DFT-r2SCAN predicts that AgSnF5 (C2/c) has an energy above hull of 2 meV/atom, a cohesive energy of 3.77 eV/atom, a density of 4.62 g/cm³ and a formation energy with spin-orbit coupling of -2.258 eV/atom.
r²SCAN+rVV10 predicts that cesium gold selenide (CsAuSe) (No. 63) has an energy above hull of 0.0 meV/atom, a cohesive energy of 3.29 eV/atom, a density of 6.49 g/cm³ and a formation energy with spin-orbit coupling of -0.842 eV/atom.